compound; space group; case; method; result
YAl3I12; R3c; -; HSE06 hybrid DFT; computed band gap in the presence of spin-orbit coupling 2.32 eV
Ba2ErCl7; P2_1/c; -; r2SCAN and r2SCAN+rVV10; maximum polar-mode LO frequency ω_LO 266 cm-1
B2 GdRh; -; -; r2SCAN meta-GGA; "modulus of rigidity 32.8 GPa; modulus of elasticity in tension 89.5 GPa; transverse contraction ratio 0.36; calculated density 10.5 g/cm^3; bulk modulus B 109 GPa; universal elastic anisotropy (A_U) 0.02"
AgMgSn2Te4; P2/m; (100) facet, terminated by a half layer of Sn, with 2 Te beneath; r2SCAN+rVV10; workfunction 4.54 eV
Pt2AlCrO8; Immm; -; r2SCAN meta-GGA; "ε″ (interband, 3 eV) 4.0; ε″ (interband, 5 eV) 6.1"
La3FeC4; C2/m; -; r2SCAN meta-GGA; bulk modulus K 89 GPa
YGaCl6; R-3; keeping the BiGaCl6 lattice; LMBJ; CBM effective mass 0.86 m_e
Sc3AuO; P4/mbm; -; r2SCAN meta-GGA; bulk modulus K 126 GPa